{"compound": "rhombohedral Ca2CN2O", "space_group": "R-3m", "method": "DFT-r2SCAN", "unit cell volume (hexagonal axes, Z = 3) [Å³]": 253.1, "volume per atom [Å³]": 14.06}
{"compound": "tetragonal NdPtCuGe2", "space_group": "P4/nmm", "method": "DFT-PBE", "unit cell volume (10 atoms) [Å³]": 188.3, "volume per atom [Å³]": 18.83}
{"compound": "orthorhombic Cd4S2TeSe", "space_group": "Amm2", "method": "DFT-PBEsol", "unit cell volume [Å³]": 891.2, "number of formula units Z": 4}
{"compound": "Lu2GaAlO6", "space_group": "C2/m", "method": "PBE+D3", "unit cell volume [Å³]": 223.4, "number of formula units Z": 2, "volume per atom [Å³]": 11.17}
{"compound": "zinc-blende SrO", "space_group": "F-43m", "method": "DFT-HSE06", "unit cell volume [Å³]": 173.3, "number of formula units Z": 4}
{"compound": "rhombohedral In4Al3GaO12", "space_group": "R3", "method": "DFT-PBE", "unit cell volume (hexagonal axes) [Å³]": 665.3, "number of atoms in the cell": 60}
{"compound": "PtSi", "space_group": "P63mc", "method": "DFT-PBEsol", "unit cell volume [Å³]": 75.67, "number of formula units Z": 2}
{"compound": "tetragonal Mg5SeTe4", "space_group": "I-4m2", "method": "r²SCAN+D3(BJ)", "unit cell volume [Å³]": 631.7, "number of atoms in the cell": 20}
{"compound": "tetragonal MnFeAs", "space_group": "P4/nmm", "method": "PET-OMat-S (machine-learned potential)", "unit cell volume (Z = 2) [Å³]": 81.83, "volume per atom [Å³]": 13.64}
{"compound": "CsRb2ReO4", "space_group": "I-4", "method": "HISS", "unit cell volume (16 atoms) [Å³]": 354.4}
{"compound": "hexagonal Zr2N2Se", "space_group": "P63/mmc", "method": "r²SCAN+rVV10", "unit cell volume (Z = 2) [Å³]": 152.0}
{"compound": "tetragonal FePd3Al4", "space_group": "P4/mmm", "method": "DFT-r2SCAN", "unit cell volume (8 atoms) [Å³]": 107.8}
{"compound": "tetragonal Y2RuZnC", "space_group": "P4/mmm", "method": "optPBE-vdW", "unit cell volume [Å³]": 96.14, "number of formula units Z": 1}
{"compound": "hcp niobium", "method": "MS2", "unit cell volume [Å³]": 36.56, "number of atoms in the cell": 2}
{"compound": "orthorhombic bismuth oxysulfide", "space_group": "Pnnm", "method": "DFT-PBE", "unit cell volume [Å³]": 187.0, "number of atoms in the cell": 10}
{"compound": "orthorhombic HfReS2Te2", "space_group": "Imm2", "method": "DFT-PBE", "unit cell volume [Å³]": 601.5, "number of atoms in the cell": 24, "volume per atom [Å³]": 25.06}
{"compound": "cubic nickel disilicide", "space_group": "Fm-3m", "method": "DFT-PBE", "unit cell volume (12 atoms) [Å³]": 161.7, "volume per atom [Å³]": 13.47}
{"compound": "Ag3NbSe4", "space_group": "P-43m", "method": "PET-MAD-S 1.6+D3(BJ) (machine-learned potential)", "unit cell volume [Å³]": 232.1, "number of formula units Z": 1}
{"compound": "Sr2SnO4", "space_group": "P42/ncm", "method": "DFT-r2SCAN", "unit cell volume [Å³]": 416.9, "number of formula units Z": 4}
{"compound": "monoclinic CuAgBiO3", "space_group": "Pc", "method": "SevenNet-0+D3(BJ) (machine-learned potential)", "unit cell volume [Å³]": 347.3, "number of formula units Z": 4}
{"compound": "triclinic C10H10Cl2ZnN6O2", "space_group": "P-1", "method": "r²SCAN+D3(BJ)", "unit cell volume [Å³]": 312.0, "number of formula units Z": 1}
{"compound": "cubic Li3Cd", "space_group": "Fm-3m", "method": "DFT (LDA)", "unit cell volume [Å³]": 261.4, "number of formula units Z": 4, "volume per atom [Å³]": 16.34}
{"compound": "tetragonal CeCoGeH", "space_group": "P4/nmm", "method": "DFT-PBEsol", "unit cell volume [Å³]": 112.8, "number of formula units Z": 2, "volume per atom [Å³]": 14.11}
{"compound": "Al2PAs", "space_group": "R3m", "method": "GFN1-xTB (tight binding)", "unit cell volume (hexagonal axes) [Å³]": 257.4, "number of formula units Z": 3}